{"compound": "C₁₂H₁₄Cl₂N₂Pd", "space_group": "No. 2", "method": "r2SCAN+rVV10", "average Bader charge of N [e]": -1.28, "average Bader charge of H [e]": 0.07, "average Bader charge of Pd [e]": 0.74, "average Bader charge of C [e]": 0.16, "average Bader charge of Cl [e]": -0.57}
{"compound": "ScTi₂GaC", "space_group": "No. 123", "method": "r2SCAN", "average Bader charge of Sc [e]": 1.52, "average Bader charge of Ti [e]": 1.31, "average Bader charge of Ga [e]": -1.80, "average Bader charge of C [e]": -2.34}
{"compound": "Hf₃Mn₂Co₇", "space_group": "No. 166", "method": "r2SCAN", "average Bader charge of Hf [e]": 1.48, "average Bader charge of Mn [e]": 0.02, "average Bader charge of Co [e]": -0.64}
{"compound": "SrNi₄Ge₄", "space_group": "No. 87", "method": "r2SCAN", "average Bader charge of Sr [e]": 1.44, "average Bader charge of Ni [e]": -0.36, "average Bader charge of Ge [e]": 0.00}
{"compound": "AmZnPO", "space_group": "No. 166", "method": "r2SCAN", "average Bader charge of Am [e]": 1.87, "average Bader charge of Zn [e]": 0.64, "average Bader charge of P [e]": -1.19, "average Bader charge of O [e]": -1.32}
{"compound": "C13H9CoNO5", "space_group": "Imma", "method": "r2SCAN+rVV10", "average Bader charge of N [e]": -0.76, "average Bader charge of H [e]": 0.09, "average Bader charge of Co [e]": 1.49, "average Bader charge of C [e]": 0.32, "average Bader charge of O [e]": -1.15}
{"compound": "Gd4CoCd", "space_group": "F-43m", "method": "r2SCAN", "average Bader charge of Gd [e]": 0.80, "average Bader charge of Co [e]": -1.97, "average Bader charge of Cd [e]": -1.25}
{"compound": "wadeite-type Rb₂SnSi₃O₉", "method": "r2SCAN", "average Bader charge of Rb [e]": 0.89, "average Bader charge of Sn [e]": 2.74, "average Bader charge of Si [e]": 3.33, "average Bader charge of O [e]": -1.61}